Within optB86b-vdW, chromium mononitride (CrN) [I4/mmm, no. 139] (+2% biaxial strain parallel to (110)) is found to have a density of electronic states g(E) within roughly 0.4 eV on either side of the Fermi level of 0.756 states/eV per atom and a highest spin moment of any atom of 2.398 μB. In the lab, unstrained CrN (phase not stated) shows an ordered moment of 2.4 μB (for Cr, 77 K).

Within r²SCAN, Fe4WNb [F-43m, no. 216] is found to have a density of states at the Fermi level of 0.59 per eV per atom.

PtY6S5 [C2/m, no. 12] was studied in HSE, where its theoretical band-gap energy equals 0.00 eV.

Within r²SCAN, Ca8AgAl2 [Immm] (remark: metallic, and in good metals electrons carry most of the heat) is found to have a B/G ratio of 1.52, a longitudinal wave velocity of 4.61 km s⁻¹, a sound velocity vT (shear mode) of 2.73 km s⁻¹, a Debye-averaged speed of sound of 3.02 km s⁻¹, a characteristic Debye temperature Θ of 284 K and a minimum lattice thermal conductivity κ_min of 0.56 W/mK.

Ba2NiAg3Si2 [P3m1] (at 4 GPa) was studied in r²SCAN-L, where its theoretical band-gap energy equals 0.00 eV.

A Si-for-Ga substitution (SiGa) (next to 7 Ga, 6 Ni and 1 Sc) in Ga7Ni5Sc [Imm2, no. 44] (with 7.14% silicon) was studied in HSE (remark: doubtful: the average over energy may be far from the value at the Fermi level itself, and can even change the other way), where its density of electronic states g(E) within roughly 0.4 eV on either side of the Fermi level equals 0.323 states/eV per atom.

Within r²SCAN, Ca2ScHfP4 [P2/m] is found to have a calcium 3d density of states at the Fermi energy per eV per calcium atom of 0.13, a scandium 3d density of states at the Fermi energy per eV per scandium atom of 0.14, a hafnium 5d density of states at the Fermi energy per eV per hafnium atom of 0.13 and a phosphorus 3p density of states at the Fermi energy per eV per phosphorus atom of 0.43.

ReBaO4 [I41/a, no. 88] was studied in r²SCAN shifted to the HSE06 gap, where its theoretical absorption onset energy minus bandgap equals 0.09 eV, its direct-transition absorption onset at α = 10 × 10⁴ cm⁻¹ equals 5.67 eV, its absorption coefficient at 589 nm from direct transitions equals 4.9 per μm and its ideal solar cell efficiency η (thickness L = 0.5 μm, direct absorption) equals 17.6 %.